Simulation summary

Task: estimate the DFT-r2SCAN result for beta-niobium hemicarbide (Nb2C).
Answer: formation energy relative to the convex hull 21 meV atom⁻¹, cohesive energy (E_coh) 7.40 eV atom⁻¹, density of states at the Fermi level 0.37 per eV per atom, bare electronic specific heat coefficient γ 2.58 mJ/(mol K²) and volumetric mass density 7.80 g/cm3
In the lab, Nb2C (hexagonal) shows a density of 7.8 g/cm³ (298 K). In the lab, Nb2C (hexagonal, P63/mmc) shows a cohesive energy of 8.1 eV per atom (atomization energy from thermochemical data at 298 K). In the lab, NbC0.5 (alloy, orthorhombic) shows a Sommerfeld coefficient of 0.839 mJ/(mol K²).

Q: What does DFT-r2SCAN give for ZrCo2Ni in P4/mmm?
A: The formation energy relative to the convex hull is 125 meV atom⁻¹, the cohesive energy (E_coh) is 5.11 eV atom⁻¹, the density of states at the Fermi level is 0.55 per eV per atom, the bare electronic specific heat coefficient γ is 5.24 mJ/(mol K²) and the volumetric mass density is 8.54 g/cm3.